First-principles data

DFT-r2SCAN gives Zn4SeS3 (space group I-42m, no. 121) a unit-cell volume of 325.1 Å³ and a number of formula units Z of 2. r2SCAN+rVV10 gives SrLaRh (space group P3m1, no. 156) a unit-cell volume (3 atoms) of 104.2 Å³. r2SCAN+rVV10 predicts that zinc sulfide (ZnS) (space group P42/mnm, no. 136) has a unit-cell volume (8 atoms) of 162.6 Å³. PET-MAD-S 1.6 (machine-learned potential) gives WMo6 (space group C2/m, no. 12) a unit-cell volume of 221.9 Å³, a number of formula units Z of 2 and a volume per atom of 15.85 Å³. DFT-r2SCAN gives AgIrS2 (space group P21/m, no. 11) a unit-cell volume of 156.9 Å³, a number of formula units Z of 2 and a volume per atom of 19.61 Å³. DFT-HSE06 gives CsRb4I5 (space group Immm, no. 71) a unit-cell volume of 1065 Å³ and a number of formula units Z of 2. DFT-r2SCAN gives Y2Ni2Hg (space group Cmmm, no. 65) a unit-cell volume of 199.0 Å³ and a number of formula units Z of 2. DFT-PBE gives LiSr2Pt (space group Fm-3m, no. 225) a unit-cell volume of 439.7 Å³ and a number of atoms in the cell of 16.